GGA-PBEsol run on Ga4O8Ti in C2/m finished: heat of formation = -2.2 eV atom⁻¹
r²SCAN run on mu-Nb6Co7 in R-3m finished: occupation n_4d per Nb atom = 4.3, EF-referenced center of mass of the occupied Nb 4d partial DOS = -2.33 eV, occupation n_3d per Co atom = 7.7, EF-referenced center of mass of the occupied Co 3d partial DOS = -2.61 eV
SevenNet-0 (machine-learned potential) run on Ge2O6PbSr in Fm-3m, [111] axis strained uniaxially by +1.5% finished: energy relative to the unstrained structure = 2.294 meV atom⁻¹, uniaxial normal stress (compression negative) = 4.173 GPa
r2SCAN with HSE06 band edges run on a-ZrO2–Ta3Hf interface (remark: a learned potential made the glass; doubtful) finished: hole barrier height = 4.04 eV
MS-PBEl run on Al4Co3Cu in Pmmm, keeping the Rh3CuAl4 lattice finished: DOS near EF (about ±0.2 eV) = 0.300 states/eV per atom, spin polarisation in the vicinity of the Fermi level = 20.61 %, maximum site-projected spin moment = 1.057 μB
r²SCAN run on L10 PdPt finished: magnetisation μ0M = 0.20 T, spin polarization of the density of states at the Fermi level = -18 %
r²SCAN run on AlPd6SiSr2 in C2/m finished: 400–700 nm absorption cross section per volume of a sphere in water in the small-particle limit = 19 μm²/μm³, 700–1350 nm absorption cross section per volume of a sphere in water in the small-particle limit = 7.3 μm²/μm³
r2SCAN+U run on CdCu3F12K4 in Im-3m finished: EFG tensor eigenvalue Vzz for K = 1.44 ×10²¹ V/m², η of the EFG at K = 0.01, absolute value of eQV_zz/h at the potassium nucleus = 2.10 MHz, frequency of the uppermost K NQR line = 1.05 MHz, EFG tensor eigenvalue Vzz for Cu = 32.5 ×10²¹ V/m², η of the EFG at Cu = 0.05
r2SCAN+U run on MgO8V3Zn2 in C2/m finished: Pugh ratio (K/G) = 3.71, longitudinal sound velocity = 7.01 km s⁻¹, sound velocity vT (shear mode) = 3.12 km s⁻¹, Debye sound velocity vD = 3.52 km s⁻¹, θ_Debye = 479 K, κ_min = 1.5 W m⁻¹ K⁻¹
r²SCAN run on Al2FeIr2MgTi2 in P-4m2 finished: heat of formation = -0.7 eV atom⁻¹
r2SCAN+rVV10 run on Ba2Br7CsRb2 in Imm2 finished: formation energy relative to the convex hull = 115 meV atom⁻¹, cohesive energy = 3.61 eV atom⁻¹, theoretical density = 3.45 g/cm^3
r2SCAN with HSE06 band edges run on O6Sr2TaY in P2_1/c, N incorporated on the O sublattice, 4e Wyckoff site, (x, y, z) = (0.35, 0.23, 0.04) (remark: further charges may be stable) finished: number of unpaired electrons per defect of charge +3 = 0.00, number of unpaired electrons per defect of charge +2 = 1, number of unpaired electrons per defect of charge 0 = 1, number of unpaired electrons per defect of charge -1 = 0.00